Computed values

chalcopyrite CuInTe2 (110)/rhombohedral GeTe (11-20) interface
functional: r2SCAN+rVV10
work of separation: 0.695 J/m2
shortest film–substrate distance: 2.65 Å
interface dipole (ID): -0.0275 eV

tetragonal K2PdCl4 (100)/cubic SrF2 (111) interface
functional: r2SCAN+rVV10
work of separation: 0.205 J/m2
shortest film–substrate distance: 2.71 Å
interface dipole (ID): -0.852 eV

TaN (10-11) (P-62m)/cubic PbTe (100) interface
functional: r2SCAN+rVV10
remark: this method failed a lab check: work of separation
work of separation: 1.26 J/m2

SiC (110) (F-43m)/pyrochlore Lu2Sn2O7 (110) interface
functional: r2SCAN+rVV10
work of separation: 1.54 J/m2
shortest film–substrate distance: 1.68 Å
interface dipole (ID): 1.44 eV